formula  symmetry  case  theory  largest ratio of power factor to scattering time at 300 K [×10¹⁰ W/(m K² s)]  largest ratio of power factor to scattering time at 600 K [×10¹⁰ W/(m K² s)]  largest ratio of power factor to scattering time at 900 K [×10¹⁰ W/(m K² s)]
BiGeTe3  C2/m, no. 12  holes  HSE06 + spin-orbit coupling  22  31  34